DFT results

Cs4NiP2S8 (space group P-1); r2SCAN + spin-orbit coupling; r2SCAN gap with SOC 1.57 eV